RbZn4P3 (space group P4/mmm) | strained cells' stresses (r²SCAN+rVV10) | longitudinal modulus used as AMSET input 83 GPa
beta-Ga2Se3 (space group Cc) | strained cells' stresses (r²SCAN) | longitudinal modulus used as AMSET input 65 GPa